{"formula": "monoclinic tantalum molybdenum selenide TaMoSe4", "sg": "Cm, #8", "case": "free-standing 2D crystal, 1 layer", "xc": "rVV10", "cleaving energy [J m-2]": 0.48}
{"formula": "monoclinic HfTiS2Se2", "sg": "Pm, #6", "case": "free-standing 2D crystal, 1 layer", "xc": "rVV10", "cleaving energy [J m-2]": 0.36}
{"formula": "CoCrS2Br2", "sg": "P21/m", "case": "sheet, 2 layers", "xc": "r²SCAN+rVV10", "remark": "doubtful", "cleaving energy [J m-2]": 0.32}
{"formula": "monoclinic ordered Mg0.5Cd0.5I2", "sg": "P2/m, #10", "case": "free-standing 2D crystal, 1 layer", "xc": "r²SCAN+D3(BJ)", "cleaving energy [J m-2]": 0.18}
{"formula": "HfNb2Te6", "sg": "C2/m", "case": "sheet, 1 layer", "xc": "r²SCAN+rVV10", "cleaving energy [J m-2]": 0.26}
{"formula": "monoclinic RhPoBr", "sg": "C2/m, #12", "case": "free-standing 2D crystal, 1 layer", "xc": "r²SCAN+D3(BJ)", "cleaving energy [J m-2]": 0.38}
{"formula": "HfVS2Se2", "sg": "Pm", "case": "sheet, 2 layers", "xc": "rVV10", "cleaving energy [J m-2]": 0.45}
{"formula": "monoclinic vanadium tin selenide VSn4Se10", "sg": "C2/m, #12", "case": "free-standing 2D crystal, 2 layers", "xc": "rVV10", "remark": "doubtful: the cells may differ in a second way, such as a distortion that only some of them made, so their differences needn't come from the stated change", "cleaving energy [J m-2]": 0.37}
{"formula": "monoclinic zirconium tantalum selenide Zr3TaSe8", "sg": "C2/m, #12", "case": "free-standing 2D crystal, 2 layers", "xc": "rVV10", "cleaving energy [J m-2]": 0.44}
{"formula": "tetragonal SnO", "case": "free-standing 2D crystal, 1 layer", "xc": "r²SCAN+D3(BJ)", "cleaving energy [J m-2]": 0.47}
{"formula": "rhombohedral SnAsTe3", "sg": "R3m, #160", "case": "free-standing 2D crystal, 3 layers", "xc": "rVV10", "cleaving energy [J m-2]": 0.52}
{"formula": "NbMoS3Se", "sg": "Pm", "case": "sheet, 4 layers", "xc": "rVV10", "cleaving energy [J m-2]": 0.52}
{"formula": "monoclinic Hf2TaSe3Te3", "sg": "Cm, #8", "case": "free-standing 2D crystal, 2 layers", "xc": "r²SCAN+D3(BJ)", "cleaving energy [J m-2]": 0.38}
{"formula": "Po3Bi2", "sg": "R-3m", "case": "sheet, 2 layers", "xc": "r²SCAN+D3(BJ)", "cleaving energy [J m-2]": 0.41}
{"formula": "monoclinic ordered Sn0.8Ge0.2Se2", "sg": "C2/m, #12", "case": "free-standing 2D crystal, 2 layers", "xc": "rVV10", "cleaving energy [J m-2]": 0.40}
{"formula": "ZrSeTe", "sg": "P21/m", "case": "sheet, 1 layer", "xc": "rVV10", "cleaving energy [J m-2]": 0.38}